Q: What does r²SCAN give for stannite-type CdCu$_{2}$GeTe$_{4}$ (+2% uniaxial strain parallel to [001])?
A: The energy relative to the unstrained structure is 1.292 meV per atom and the axial stress under uniaxial loading (tensile positive) is 0.766 GPa.